Simulation summary

With r2SCAN+U, harmonic, we obtain for Al1 B1 O5 Ti1 (P-1, #2) a lattice vibrational entropy at 298 K from r²SCAN+U harmonic phonons of 92.8 J/(mol K), a lowest vibrational frequency among modes that double the unit cell (r2SCAN with Hubbard U, negative for an unstable mode) of 71 cm-1, a r2SCAN+U top-to-bottom frequency ratio of the first phonon gap (1 if gapless) of 1, a highest Γ-point phonon frequency without LO-TO splitting (r2SCAN+U) of 1004 cm-1, a lowest phonon frequency ω<sub>min</sub> in r2SCAN+U (negative if imaginary, otherwise set to 0) of 0 cm-1 and a lowest optical phonon frequency at Γ from r2SCAN+U (negative if imaginary) of 91 cm-1.
Calculations on Mo1 O6 Ra2 Sr1 (R-3, #148) with r2SCAN+U, harmonic yield a lattice vibrational entropy at 298 K from r²SCAN+U harmonic phonons of 291 J/(mol K), a lowest vibrational frequency among modes that double the unit cell (r2SCAN with Hubbard U, negative for an unstable mode) of 42 cm-1, a r2SCAN+U top-to-bottom frequency ratio of the first phonon gap (1 if gapless) of 1.32, a highest Γ-point phonon frequency without LO-TO splitting (r2SCAN+U) of 786 cm-1, a lowest phonon frequency ω<sub>min</sub> in r2SCAN+U (negative if imaginary, otherwise set to 0) of 0 cm-1 and a lowest optical phonon frequency at Γ from r2SCAN+U (negative if imaginary) of 21 cm-1.
Calculations on Ca1 F8 Li1 U1 (I-4, #82) with harmonic phonons (r2SCAN+U, with PBEsol+U's Born charges) yield a lattice vibrational entropy at 298 K from r²SCAN+U harmonic phonons of 273 J/(mol K), a harmonic isochoric heat capacity at 298 K from r2SCAN with a Hubbard U correction of 233 J/(mol K), a lowest vibrational frequency among modes that double the unit cell (r2SCAN with Hubbard U, negative for an unstable mode) of 27 cm-1, a r2SCAN+U top-to-bottom frequency ratio of the first phonon gap (1 if gapless) of 1.02, a highest Γ-point phonon frequency without LO-TO splitting (r2SCAN+U) of 546 cm-1 and a lowest phonon frequency ω<sub>min</sub> in r2SCAN+U (negative if imaginary, otherwise set to 0) of 0 cm-1.